K2P3 [Fddd], Sr substituting for K (8-fold site), 1 in 16 / DD-r2SCANH (remark: doubtful) / calculated largest energy gap near the Fermi level 0.923 eV / calculated HOMO-LUMO gap 0.923 eV / total spin moment per cell 1 μ_B
CsCmTe2 [R-3m] / r2SCAN+rVV10 / electron mass m* in the basal (ab) plane 0.47 m0 / electron effective mass along the c axis 0.74 m0
iron iridium germanide (FeIr₂Ge₄) [C2/m, #12] / r2SCAN meta-GGA / plasma energy ħω_p 3.27 eV / RMS Fermi velocity 4.67 ×10⁵ m/s / λ × ρ0 23.1 ×10⁻¹⁶ Ω m² / minimum unscreened plasma frequency 1.86 eV / max. plasma freq. 4.49 eV / electrical resistivity times electron mean free path (ρ·λ) for transport along the best axis 12.5 ×10⁻¹⁶ Ω m²
barium phosphide (BaP₁₅) [P1̄, #2] / r2SCAN+rVV10 / calculated single-layer band gap 0.00 eV
calcium manganese sulfide (Ca₄MnS₅) [I4̄, #82] / HSE06, on the structure from r2SCAN+rVV10, of the electrons alone, at long wavelengths / birefringence Δn 0.001 / refr. index 1.893
Pm3̄m TbHg (100)/R3̄m CuAlO₂ (011̄2) interface / r2SCAN+rVV10 / shortest interfacial contact distance 2.25 Å / interface dipole potential step ΔV -0.03 eV
ordered GaP₀.₄As₀.₂Sb₀.₄ [I4̄m2, #119], -3% isotropic strain within the (001) plane / r2SCAN+rVV10 / calculated E_gap 0.68 eV
WRhCo₂ intermetallic [Amm2, #38], neutral W-on-Rh antisite (W_Rh), 32-atom supercell / HSE03 / DOS near EF (about ±0.4 eV) 0.464 states/eV per atom / spin polarization near EF 2.51 % / total spin moment per cell 19.38 μ_B / maximum local spin moment 1.818 μ_B